Computed values

At the MACE-MPA-0 (machine-learned potential) level, GaNaO₂ in #166 shows a volume of the conventional unit cell (hexagonal axes, 12 atoms) of 128.0 Å³.
According to DFT-r2SCAN, CoFe₆ in #139 has a volume of the unit cell (14 atoms) of 162.3 Å³.
At the DFT-HSE06 level, SnGe5 in P3m1 shows a volume of the unit cell of 149.5 Å³ and a number of atoms in the cell of 6.
At the DFT-r2SCAN level, AgRa₂O₃ in #71 shows a volume of the unit cell of 235.3 Å³ and a number of atoms in the cell of 12.
At the PET-OMat-S (machine-learned potential) level, LaRu2Zn2C in P4/mmm shows a unit cell volume of 96.41 Å³ and a number of atoms in the cell of 6.
According to DFT-PBEsol, Al₆Ga₂N₆AsP in #8 has a volume of the conventional unit cell (Z = 2) of 413.9 Å³.
According to DFT-r2SCAN, Rb2PdCl3I in Amm2 has a unit cell volume of 492.0 Å³ and a number of formula units Z of 2.
At the DFT-PBEsol level, Os₂Ru₂ThAs₁₀P₂ in #12 shows a conventional cell volume (34 atoms) of 598.1 Å³.